First-principles data

hexagonal NdZn₅ (P6/mmm) | r2SCAN | percentage lattice strain Δa/a at 1% volume dilatation 0.36 | % change in c per 1% change in cell volume 0.28